First-principles data

rVV10 predicts that hexagonal Sb2Te in P-3m1 has a cell volume V of 305.0 Å³ and a number of atoms in the cell of 9.
GGA-PBEsol predicts that Al5Fe4Nb in C2/m, no. 12 has a volume of the conventional unit cell of 501.6 Å³ and a number of atoms in the cell of 40.
MACE-MPA-0 (machine-learned potential) gives PtZrSi in Pnma, no. 62 a unit cell volume (Z = 4) of 199.1 Å³.
rigid-ion Morse (force field) gives SnSi2O6 in C222, no. 21 a unit cell volume (Z = 2) of 302.5 Å³.
BEEF-vdW predicts that Cu3AsSe4 in P-43m, no. 215 has a cell volume of 182.7 Å³, a number of atoms in the cell of 8 and a volume per atom of 22.84 Å³.
r2SCAN meta-GGA gives HgZnCdMgSe4 in Pmm2, no. 25 a cell volume V of 214.0 Å³ and a number of formula units Z of 1.
r²SCAN+D4 predicts that ScTe5 in Cmcm has a unit cell volume of 814.6 Å³ and a number of formula units Z of 4.
r2SCAN meta-GGA gives Sr3YRhO6 in R-3c a unit-cell volume (hexagonal axes) of 937.9 Å³, a number of atoms in the cell of 66 and a volume per atom of 14.21 Å³.
DFT-LDA gives GaIn2P2As in Imm2, no. 44 a cell volume of 286.0 Å³, a number of atoms in the cell of 12 and a volume per atom of 23.84 Å³.
r2SCAN meta-GGA gives Ga2NAs in R3m, no. 160 a unit cell volume (hexagonal axes) of 201.3 Å³ and a number of atoms in the cell of 12.
PET-OMat-S (machine-learned potential) gives BiSn in Cmce, no. 64 a unit-cell volume (Z = 8) of 498.6 Å³.
r²SCAN+rVV10 predicts that KNdC2O6 in Pc, no. 7 has a unit cell volume of 528.0 Å³ and a number of formula units Z of 4.
PET-OMAD-S (machine-learned potential) gives MoSrNO2 in P4/mmm, no. 123 a unit cell volume of 61.57 Å³ and a number of atoms in the cell of 5.
r2SCAN meta-GGA predicts that CaCu2GeSe4 in I-4 has a conventional cell volume (16 atoms) of 392.3 Å³ and a volume per atom of 24.52 Å³.
GGA-PBE gives IrNa4O4 in I4/m, no. 87 a unit cell volume (Z = 2) of 251.1 Å³.
vdW-DF3-opt2 gives BiI2O6Cl in P-3, no. 147 a volume of the conventional unit cell of 190.5 Å³, a number of atoms in the cell of 10 and a volume per atom of 19.05 Å³.
GGA-PBEsol predicts that ordered CuCdS0.5Se1.5 in Cmmm, no. 65 has a unit cell volume of 302.6 Å³, a number of atoms in the cell of 16 and a volume per atom of 18.91 Å³.
GGA-PBE gives SnSi2 in C2/m, no. 12 a cell volume of 300.0 Å³ and a number of atoms in the cell of 12.
rVV10 gives Ti2MoSe2Te4 in P3m1 a volume of the unit cell (9 atoms) of 236.6 Å³.
r2SCAN meta-GGA gives Rh3Al5 in Cmm2 a cell volume V of 226.2 Å³ and a number of atoms in the cell of 16.
CAM-B3LYP predicts that TiMg6O8 in Fm-3m, no. 225 has a unit cell volume of 594.0 Å³ and a number of formula units Z of 4.
SevenNet-l3i5 (machine-learned potential) gives LaTeO in Cmce, no. 64 a cell volume of 569.1 Å³, a number of formula units Z of 8 and a volume per atom of 23.71 Å³.
HSE06 hybrid DFT predicts that BiTaO4 in P-1 has a unit cell volume of 328.3 Å³, a number of formula units Z of 4 and a volume per atom of 13.68 Å³.
SCAN predicts that zinc-blende GaSb in F-43m has a unit cell volume (8 atoms) of 227.2 Å³.